Simulation summary

Within PBEsol, tetragonal MgPt [P4/mmm] is found to have a shear modulus G of 66 GPa and a Young's modulus of 171 GPa.

monoclinic Si₃BAs₅ [C2/m] was studied in r²SCAN, where its magnetization M equals 0.00 Bohr magnetons per atom.

orthorhombic LaRuSn [Pnma] was studied in r²SCAN, where its CIE L* equals 75, its CIELAB a* equals -1, its CIELAB yellow-blue coordinate b* equals -2 and its chroma C* equals 2.

Within r²SCAN, monoclinic Ba₃Ag₄Sn₈ [C2/m] is found to have an electronic DOS at the Fermi energy of 0.28 per eV per atom.